Computed values

r²SCAN gives Y2O3 [R-3c] a unit-cell volume (hexagonal axes, Z = 6) of 436.8 Å³.

PET-OMat-S (machine-learned potential) gives InPdPtLa [R3m] a unit-cell volume (hexagonal axes) of 270.6 Å³ and a number of atoms in the cell of 12.

revTPSS gives CrB-type PdZr a unit-cell volume (Z = 4) of 148.5 Å³.

r²SCAN gives In5CuSr [P4mm] a unit-cell volume of 538.4 Å³ and a number of formula units Z of 3.

GGA-PBEsol predicts that Cu2Ag3 [Fmmm] has a unit-cell volume (20 atoms) of 291.2 Å³ and a volume per atom of 14.56 Å³.

r²SCAN gives SrHg2Al2 [Fmmm] a unit-cell volume of 467.5 Å³ and a number of atoms in the cell of 20.

r²SCAN predicts that MnFe2Co [F-43m] has a unit-cell volume of 191.7 Å³ and a number of formula units Z of 4.

r²SCAN+rVV10 predicts that Sr5Sb3 [P63/mcm] has a unit-cell volume of 579.7 Å³, a number of atoms in the cell of 16 and a volume per atom of 36.23 Å³.

PET-OMat-S (machine-learned potential) predicts that TaSr2ScO6 [Pmm2] has a unit-cell volume of 136.8 Å³ and a number of formula units Z of 1.

r²SCAN predicts that Co2RhNb2 [P4/mbm] has a unit-cell volume of 138.6 Å³ and a number of atoms in the cell of 10.

GGA-PBEsol gives zinc-blende GaN [F-43m] a unit-cell volume of 91.11 Å³ and a number of atoms in the cell of 8.

GGA-PBEsol gives Hg5CdTe6 [P3m1] a unit-cell volume of 413.3 Å³ and a number of atoms in the cell of 12.

r²SCAN gives Zr2Sc3N5 [C2/m] a unit-cell volume (Z = 2) of 232.4 Å³.

GGA-PBE gives BiSb3S2Te4 [Cm] a unit-cell volume (Z = 2) of 655.3 Å³.

AM05 gives CsPbI3 [Cmcm] a unit-cell volume (Z = 4) of 898.4 Å³.

HSE predicts that In2Pd [I4/mcm] has a unit-cell volume of 247.8 Å³, a number of atoms in the cell of 12 and a volume per atom of 20.65 Å³.

revTPSS predicts that CoMnS [F-43m] has a unit-cell volume of 155.4 Å³ and a number of formula units Z of 4.

r²SCAN predicts that SnAuNiSb [P3m1] has a unit-cell volume of 79.59 Å³ and a number of atoms in the cell of 4.

r²SCAN+rVV10 predicts that GaHg3I [P1] has a unit-cell volume of 281.3 Å³, a number of atoms in the cell of 10 and a volume per atom of 28.13 Å³.

CHGNet 0.3.0 (machine-learned potential) gives YNi2B2C [I4/mmm] a unit-cell volume of 130.3 Å³ and a number of atoms in the cell of 12.

r²SCAN predicts that MoRe2N [P-6m2] has a unit-cell volume (8 atoms) of 99.68 Å³.

MACE-MPA-0+D3(BJ) (machine-learned potential) gives Ga9In3TeSe2S9 [P31m] a unit-cell volume of 587.0 Å³, a number of formula units Z of 1 and a volume per atom of 24.46 Å³.

HSE predicts that InCaN [P4/nmm] has a unit-cell volume of 109.7 Å³ and a number of formula units Z of 2.

r²SCAN-L gives YZnMg [P-62m] a unit-cell volume of 211.2 Å³ and a number of atoms in the cell of 9.

r²SCAN predicts that MnHf2 [P-3m1] has a unit-cell volume of 58.26 Å³ and a number of atoms in the cell of 3.

GGA-PBEsol predicts that Cs2Ca2PAs [P4mm] has a unit-cell volume (6 atoms) of 207.9 Å³ and a volume per atom of 34.65 Å³.

r²SCAN+rVV10 gives YSnVS5 [P21] a unit-cell volume of 1411 Å³, a number of formula units Z of 8 and a volume per atom of 22.04 Å³.

r²SCAN+rVV10 gives MgYCsSe3 [Cmcm] a unit-cell volume of 742.8 Å³ and a number of formula units Z of 4.

revPBE gives baddeleyite-type TiO2 a unit-cell volume (12 atoms) of 122.0 Å³.

GGA-PBE predicts that InAlAsBi [Pmm2] has a unit-cell volume (4 atoms) of 125.8 Å³ and a volume per atom of 31.46 Å³.

r²SCAN predicts that Sn2CuPd [P-3m1] has a unit-cell volume of 77.31 Å³ and a number of formula units Z of 1.

GGA-PBEsol predicts that Co3Fe [P-6m2] has a unit-cell volume (Z = 1) of 42.02 Å³.